DFT results

compound & symmetry & functional & remark & result \\
\hline
La2RuCu3Sn4 & P-4m2 & DFT-r2SCAN & - & stiffness matrix element C11 123 GPa; stiffness matrix element C12 66.8 GPa; stiffness matrix element C13 73.1 GPa; stiffness matrix element C33 130 GPa; stiffness matrix element C44 35.9 GPa; stiffness matrix element C66 42.5 GPa \\
rhombohedral Ba3Cu3Si2 & R-3m & DFT-r2SCAN & - & stiffness matrix element C11 71.3 GPa; stiffness matrix element C12 27.2 GPa; stiffness matrix element C13 32.5 GPa; stiffness matrix element C33 84.9 GPa; stiffness matrix element C44 26.1 GPa; stiffness matrix element C14 -16.2 GPa \\
purpurite (MnPO4) & - & r2SCAN+U & elastically unstable & stiffness matrix element C11 223 GPa; stiffness matrix element C12 67.9 GPa; stiffness matrix element C13 97.6 GPa; stiffness matrix element C22 169 GPa; stiffness matrix element C23 52.7 GPa; stiffness matrix element C33 164 GPa \\
MgIn3Bi & P-1 & r2SCAN+rVV10 & - & stiffness matrix element C11 53.9 GPa; stiffness matrix element C12 39.5 GPa; stiffness matrix element C13 29.4 GPa; stiffness matrix element C22 55.8 GPa; stiffness matrix element C23 37.1 GPa; stiffness matrix element C33 48.3 GPa \\
tetragonal ordered Mg1.5Zn0.5Au & P4/mmm & DFT-r2SCAN & - & stiffness matrix element C11 96.4 GPa; stiffness matrix element C12 73.2 GPa; stiffness matrix element C13 67.7 GPa; stiffness matrix element C33 94.6 GPa; stiffness matrix element C44 57.4 GPa; stiffness matrix element C66 56.5 GPa \\
monoclinic Sr2W2N5 & C2/m & DFT-r2SCAN & - & stiffness matrix element C44 73.3 GPa; stiffness matrix element C55 63.7 GPa; stiffness matrix element C66 64.8 GPa; stiffness matrix element C15 -11.7 GPa; stiffness matrix element C25 24.5 GPa; stiffness matrix element C35 -6.9 GPa \\
ThV2O7·2H2O & P-1 & DFT-r2SCAN & - & stiffness matrix element C45 -5.2 GPa; stiffness matrix element C46 0.9 GPa; stiffness matrix element C56 3.4 GPa \\
Ti5Pt2C3 & R-3m & DFT-r2SCAN & - & stiffness matrix element C11 335 GPa; stiffness matrix element C12 157 GPa; stiffness matrix element C13 144 GPa; stiffness matrix element C33 398 GPa; stiffness matrix element C44 73.1 GPa; stiffness matrix element C14 2.1 GPa \\
monoclinic Hf2Cr3Co & C2/m & DFT-r2SCAN & - & stiffness matrix element C44 94.8 GPa; stiffness matrix element C55 62.3 GPa; stiffness matrix element C66 51.1 GPa; stiffness matrix element C15 -11.5 GPa; stiffness matrix element C25 8.2 GPa; stiffness matrix element C35 3.7 GPa \\
tetragonal La5Ru2Pd & I4/mcm & DFT-r2SCAN & elastically unstable & stiffness matrix element C11 75.0 GPa; stiffness matrix element C12 51.6 GPa; stiffness matrix element C13 38.9 GPa; stiffness matrix element C33 59.9 GPa; stiffness matrix element C44 -6.7 GPa; stiffness matrix element C66 10.9 GPa \\
rhombohedral KTe3O6F & R-3 & DFT-r2SCAN & - & stiffness matrix element C11 92.7 GPa; stiffness matrix element C12 38.1 GPa; stiffness matrix element C13 18.3 GPa; stiffness matrix element C33 30.8 GPa; stiffness matrix element C44 9.8 GPa; stiffness matrix element C14 2.3 GPa \\
Fe2Rh6Ir & C2/m & DFT-r2SCAN & - & stiffness matrix element C11 423 GPa; stiffness matrix element C12 174 GPa; stiffness matrix element C13 157 GPa; stiffness matrix element C22 426 GPa; stiffness matrix element C23 149 GPa; stiffness matrix element C33 447 GPa \\
trigonal LaMgPd2Si2 & P-3m1 & DFT-r2SCAN & - & stiffness matrix element C11 198 GPa; stiffness matrix element C12 83.6 GPa; stiffness matrix element C13 66.4 GPa; stiffness matrix element C33 155 GPa; stiffness matrix element C44 46.9 GPa; stiffness matrix element C14 19.2 GPa \\
trigonal W2Zn9Ga3 & P-3m1 & DFT-r2SCAN & - & stiffness matrix element C11 208 GPa; stiffness matrix element C12 84.4 GPa; stiffness matrix element C13 66.2 GPa; stiffness matrix element C33 238 GPa; stiffness matrix element C44 52.3 GPa; stiffness matrix element C14 2.9 GPa \\
monoclinic Fe2Pt5 & C2/c & DFT-r2SCAN & - & stiffness matrix element C46 -22.2 GPa \\
tetragonal Ni2MnGe & P4/mmm & DFT-r2SCAN & - & stiffness matrix element C11 240 GPa; stiffness matrix element C12 92.7 GPa; stiffness matrix element C13 148 GPa; stiffness matrix element C33 216 GPa; stiffness matrix element C44 96.2 GPa; stiffness matrix element C66 95.2 GPa \\